Calculated properties

## tetragonal LaCuOTe (space group P4/nmm)
r2SCAN results
unit cell volume: 163.7 Å³
number of atoms in the cell: 8

## low cristobalite (SiO2)
LDA results
unit cell volume (Z = 4): 169.2 Å³

## monoclinic IrSbP (space group P21/c)
r2SCAN results
conventional cell volume: 224.1 Å³
number of atoms in the cell: 12

## Ga2Al3PSb4 (space group R3m)
r2SCAN results
cell volume V (hexagonal axes): 819.9 Å³
number of formula units Z: 3

## trigonal In2NAs (space group P3m1)
PBEsol results
unit cell volume (8 atoms): 171.1 Å³

## orthorhombic KAlZr2O6 (space group Amm2)
LDA results
cell volume (20 atoms): 348.6 Å³
volume per atom: 17.43 Å³

## cubic Ni3SnB (space group Pm-3m)
r2SCAN results
cell volume (Z = 1): 58.50 Å³

## triclinic C14H12N2S4 (space group P-1)
r²SCAN+D3(BJ) results
cell volume V: 349.0 Å³
number of atoms in the cell: 32

## FeO2H (space group Pnnm)
r2SCAN results
unit cell volume: 63.52 Å³
number of formula units Z: 2

## orthorhombic LaYPtRh (space group Amm2)
PET-MAD-S 1.6 (machine-learned potential) results
unit cell volume (8 atoms): 183.0 Å³
volume per atom: 22.87 Å³

## MgNi2Sb (space group Fm-3m)
r²SCAN+rVV10 results
volume of the conventional unit cell: 225.8 Å³
number of formula units Z: 4

## cubic SnO2 (space group Fd-3m)
PBE+D2 results
unit cell volume (24 atoms): 702.0 Å³

## ZnCdO2 (space group P-4m2)
vdW-DF results
cell volume V (4 atoms): 60.58 Å³
volume per atom: 15.15 Å³

## rhombohedral ordered Ge0.1Sn0.9 (space group R3m)
PBEsol results
conventional cell volume (hexagonal axes): 1011 Å³
number of atoms in the cell: 30

## cubic Cr3Pt (space group Pm-3n)
BEEF-vdW results
conventional cell volume (8 atoms): 109.4 Å³

## tetragonal Li2Th5As2O8 (space group I4/mmm)
r2SCAN results
unit cell volume (Z = 2): 546.0 Å³